DFT results

* Rh2Ga [Pnma]: r²SCAN mean Bader charge (Rh) -0.33 e, mean Bader charge (Ga) 0.67 e
* orthorhombic HfV14W [#65]: r²SCAN mean Bader charge (Hf) 0.58 e, mean Bader charge (V) 0.07 e, mean Bader charge (W) -1.56 e
* monoclinic ZrAu9 [#12]: r²SCAN mean Bader charge (Zr) 1.89 e, mean Bader charge (Au) -0.21 e
* La2RhIrGa4 [Amm2]: r²SCAN mean Bader charge (La) 1.45 e, mean Bader charge (Rh) -1.22 e, mean Bader charge (Ir) -1.57 e, mean Bader charge (Ga) -0.03 e
* orthorhombic Ca5Pd6In [#71]: r²SCAN mean Bader charge (Ca) 1.33 e, mean Bader charge (Pd) -1.18 e, mean Bader charge (In) 0.42 e
* monoclinic La8In2Al [#12]: r²SCAN mean Bader charge (La) 0.69 e, mean Bader charge (In) -1.84 e, mean Bader charge (Al) -1.81 e
* hexagonal Cu6ZnIn [#187]: r²SCAN mean Bader charge (Cu) -0.10 e, mean Bader charge (Zn) 0.24 e, mean Bader charge (In) 0.36 e
* orthorhombic MnRhZn4 [#71]: r²SCAN mean Bader charge (Mn) 0.64 e, mean Bader charge (Rh) -0.75 e, mean Bader charge (Zn) 0.03 e
* CaBe2N2 [I4/mcm]: r²SCAN mean Bader charge (Ca) 1.49 e, mean Bader charge (Be) 1.69 e, mean Bader charge (N) -2.44 e
* monoclinic Y6NiTe5 [#12]: r2SCAN+rVV10 mean Bader charge (Y) 1.65 e, mean Bader charge (Ni) -2.75 e, mean Bader charge (Te) -1.43 e
* monoclinic Pd5Pt2Cu5 [#12]: r²SCAN mean Bader charge (Pd) -0.15 e, mean Bader charge (Pt) -0.33 e, mean Bader charge (Cu) 0.29 e
* monoclinic ordered ZrGe0.75Si0.25 [#6]: r²SCAN mean Bader charge (Zr) 1.35 e, mean Bader charge (Ge) -1.35 e, mean Bader charge (Si) -1.34 e
* EuZrSe3 [Pnma]: r²SCAN mean Bader charge (Eu) 1.53 e, mean Bader charge (Zr) 2.03 e, mean Bader charge (Se) -1.18 e
* rhombohedral Sr3HgPtO6 [#167]: r²SCAN mean Bader charge (Sr) 1.61 e, mean Bader charge (Hg) 0.84 e, mean Bader charge (Pt) 1.47 e, mean Bader charge (O) -1.19 e
* tetragonal Ag2ZnAlS4 [#82]: r²SCAN mean Bader charge (Ag) 0.49 e, mean Bader charge (Zn) 0.97 e, mean Bader charge (Al) 2.34 e, mean Bader charge (S) -1.07 e
* orthorhombic Eu2VSbO7 [#46]: r²SCAN mean Bader charge (Eu) 1.94 e, mean Bader charge (V) 2.16 e, mean Bader charge (Sb) 3.06 e, mean Bader charge (O) -1.30 e
* monoclinic Ag3IO6 [#12]: r²SCAN mean Bader charge (Ag) 0.93 e, mean Bader charge (I) 3.50 e, mean Bader charge (O) -1.05 e
* hexagonal Cu2HfSn [#194]: r²SCAN mean Bader charge (Cu) -0.64 e, mean Bader charge (Hf) 1.60 e, mean Bader charge (Sn) -0.32 e
* LaNi2Sn2 [P4/nmm]: r²SCAN mean Bader charge (La) 1.53 e, mean Bader charge (Ni) -0.60 e, mean Bader charge (Sn) -0.17 e
* WMnFe4 [F-43m]: r²SCAN mean Bader charge (W) 0.21 e, mean Bader charge (Mn) 0.52 e, mean Bader charge (Fe) -0.18 e
* triclinic Mg2In2Bi3 [#2]: r2SCAN+rVV10 mean Bader charge (Mg) 1.50 e, mean Bader charge (In) 0.16 e, mean Bader charge (Bi) -1.10 e
* monoclinic C15H16Br2Cl2O4V [#13]: r2SCAN+rVV10 mean Bader charge (V) 1.57 e, mean Bader charge (H) 0.11 e, mean Bader charge (C) 0.20 e, mean Bader charge (O) -1.19 e, mean Bader charge (Br) -0.57 e, mean Bader charge (Cl) -0.25 e
* Sr3GaAs3 [Cmce]: r2SCAN+rVV10 mean Bader charge (Sr) 1.43 e, mean Bader charge (Ga) 0.49 e, mean Bader charge (As) -1.59 e
* orthorhombic Ti2NiIr [#69]: r²SCAN mean Bader charge (Ti) 1.44 e, mean Bader charge (Ni) -0.96 e, mean Bader charge (Ir) -1.93 e